First-principles data

DFT (r2SCAN) run on W2Co5Ir (Amm2, #38) finished: elastic constant (C11) = 479 GPa, elastic constant (C12) = 118 GPa, elastic constant (C13) = 127 GPa, elastic constant (C22) = 439 GPa, elastic constant (C23) = 197 GPa, elastic constant (C33) = 498 GPa
DFT (r2SCAN) run on Cr2TiS4 (Cm, #8) finished: elastic constant (C11) = 115 GPa, elastic constant (C12) = 26.9 GPa, elastic constant (C13) = 45.2 GPa, elastic constant (C22) = 164 GPa, elastic constant (C23) = 44.2 GPa, elastic constant (C33) = 140 GPa
DFT (r2SCAN) run on NdRuAsO (P4/nmm, #129) finished: elastic constant (C11) = 209 GPa, elastic constant (C12) = 94.3 GPa, elastic constant (C13) = 75.1 GPa, elastic constant (C33) = 123 GPa, elastic constant (C44) = 41.3 GPa, elastic constant (C66) = 92.6 GPa
DFT (r2SCAN) run on BaAg2ZnSn (Imm2, #44) finished: elastic constant (C44) = 24.0 GPa, elastic constant (C55) = 29.1 GPa, elastic constant (C66) = 9.2 GPa
DFT (r2SCAN) run on Y4In2O (P21/m, #11) finished: elastic constant (C44) = 39.3 GPa, elastic constant (C55) = 30.0 GPa, elastic constant (C66) = 20.1 GPa, elastic constant (C15) = -21.9 GPa, elastic constant (C25) = 0.1 GPa, elastic constant (C35) = 20.1 GPa
r2SCAN+rVV10 run on Tl2PbZrSe4 (C2/c) finished: elastic constant (C11) = 72.7 GPa, elastic constant (C12) = 22.6 GPa, elastic constant (C13) = 32.8 GPa, elastic constant (C22) = 81.8 GPa, elastic constant (C23) = 33.7 GPa, elastic constant (C33) = 62.4 GPa
r2SCAN+U run on lithium manganese phosphate (Cmcm, #63) finished: elastic constant (C44) = 53.5 GPa, elastic constant (C55) = 49.3 GPa, elastic constant (C66) = 39.5 GPa
DFT (r2SCAN) run on CaPd2Sn (Pmmn, #59) finished: elastic constant (C11) = 158 GPa, elastic constant (C12) = 40.3 GPa, elastic constant (C13) = 25.9 GPa, elastic constant (C22) = 68.3 GPa, elastic constant (C23) = 27.2 GPa, elastic constant (C33) = 66.1 GPa
DFT (r2SCAN) run on Pt7Zn12 (Pbam, #55) finished: elastic constant (C11) = 226 GPa, elastic constant (C12) = 128 GPa, elastic constant (C13) = 104 GPa, elastic constant (C22) = 227 GPa, elastic constant (C23) = 96.5 GPa, elastic constant (C33) = 350 GPa
DFT (r2SCAN) run on BaNb2N4 (Cc, #9) finished: elastic constant (C46) = -1.6 GPa
r2SCAN+rVV10 run on Sr5Br8Cl2 (P4/n, #85) finished: elastic constant (C16) = 1.2 GPa
DFT (r2SCAN) run on ZrFe2CP (Cmcm, #63) finished: elastic constant (C44) = 89.5 GPa, elastic constant (C55) = 126 GPa, elastic constant (C66) = 87.0 GPa
DFT (r2SCAN) run on La6Sb4O12Te3 (Fd-3m, #227) finished: elastic constant (C11) = 137 GPa, elastic constant (C12) = 58.1 GPa, elastic constant (C44) = 35.3 GPa
DFT (r2SCAN) run on Sc4Ga3Si (Pmm2) finished: elastic constant (C11) = 150 GPa, elastic constant (C12) = 70.8 GPa, elastic constant (C13) = 41.8 GPa, elastic constant (C22) = 137 GPa, elastic constant (C23) = 46.6 GPa, elastic constant (C33) = 195 GPa
DFT (r2SCAN) run on Rb5SbO5 (C2, #5) finished: elastic constant (C44) = 7.8 GPa, elastic constant (C55) = 15.4 GPa, elastic constant (C66) = 17.0 GPa, elastic constant (C15) = 8.2 GPa, elastic constant (C25) = 1.1 GPa, elastic constant (C35) = -4.7 GPa
DFT (r2SCAN) run on Hf4SiC2As (P-6m2, #187) finished: elastic constant (C11) = 295 GPa, elastic constant (C12) = 84.4 GPa, elastic constant (C13) = 124 GPa, elastic constant (C33) = 319 GPa, elastic constant (C44) = 139 GPa
DFT (r2SCAN) run on Pd13B2 (P-1, #2) finished: elastic constant (C24) = 7.4 GPa, elastic constant (C25) = 4.6 GPa, elastic constant (C26) = -17.1 GPa, elastic constant (C34) = -1.1 GPa, elastic constant (C35) = -4.5 GPa, elastic constant (C36) = 4.8 GPa
DFT (r2SCAN) run on MnPd4 (I4/m, #87) finished: elastic constant (C11) = 223 GPa, elastic constant (C12) = 128 GPa, elastic constant (C13) = 147 GPa, elastic constant (C33) = 203 GPa, elastic constant (C44) = 85.2 GPa, elastic constant (C66) = 65.1 GPa
r2SCAN+rVV10 run on AgScSn2Te4 (P2/m, #10) finished: elastic constant (C11) = 80.8 GPa, elastic constant (C12) = 31.6 GPa, elastic constant (C13) = 44.1 GPa, elastic constant (C22) = 86.3 GPa, elastic constant (C23) = 40.1 GPa, elastic constant (C33) = 80.0 GPa
DFT (r2SCAN) run on InGaSn2 (P4/mmm, #123) (remark: elastically unstable) finished: elastic constant (C11) = 46.7 GPa, elastic constant (C12) = 52.1 GPa, elastic constant (C13) = 47.9 GPa, elastic constant (C33) = 46.7 GPa, elastic constant (C44) = 3.5 GPa, elastic constant (C66) = 17.2 GPa
DFT (r2SCAN) run on V3Sn (Pm-3n, #223) finished: elastic constant (C11) = 246 GPa, elastic constant (C12) = 52.7 GPa, elastic constant (C44) = 62.3 GPa
r2SCAN+U run on CoAl4B2O10 (P21/c, #14) finished: elastic constant (C44) = 138 GPa, elastic constant (C55) = 138 GPa, elastic constant (C66) = 149 GPa, elastic constant (C15) = 6.1 GPa, elastic constant (C25) = -8.1 GPa, elastic constant (C35) = -13.7 GPa
DFT (r2SCAN) run on NaMg2IO6 (Pnnm) finished: elastic constant (C11) = 235 GPa, elastic constant (C12) = 62.7 GPa, elastic constant (C13) = 67.2 GPa, elastic constant (C22) = 224 GPa, elastic constant (C23) = 75.9 GPa, elastic constant (C33) = 185 GPa
DFT (r2SCAN) run on Cr3PdP4 (Pm, #6) finished: elastic constant (C46) = 7.9 GPa